First-principles data

* Ti3Ta2B6 [Cmmm]: PBEsol resistivity of a square wire of width 8 nm at 300 K, including spin-orbit coupling 16.6 micro-ohm cm